DFT results

A substitutional Al impurity at the Hf site neighboring a substitutional In impurity at the Hf site in m-HfO2 was studied in r²SCAN (remark: the host may rearrange around Al_Hf–In_Hf(0)), where its metastable (0/-1) charge transition level above the VBM equals 0.85 eV. Within r²SCAN, C on O's site next to interstitial H in monoclinic ZrO2 (P21/c) is found to have a metastable (+4/+3) charge transition level above the VBM of 1.11 eV, a metastable (+3/+2) charge transition level above the VBM of 1.89 eV, a metastable (+2/+1) charge transition level above the VBM of 1.85 eV, a metastable (+1/0) charge transition level above the VBM of 2.38 eV and a metastable (0/-1) charge transition level above the VBM of 1.95 eV.